Simulation summary

| crystal | space group | system | theory | result |
|---|---|---|---|---|
| tetragonal Pt3TaCa2Ge4 | P-4m2, tetragonal | - | r2SCAN | field gradient Vzz (Ca) 0.97 ×10²¹ V/m²; field gradient's asymmetry (Ca) 0.66; quadrupole coupling size (Ca) 0.956 MHz; highest NQR line (Ca) 0.195 MHz; field gradient's asymmetry (Ta) 0.00 |
| orthorhombic NiV4B4 | Immm, orthorhombic | (1 0 1) surface plane | r2SCAN | work function 4.6 eV |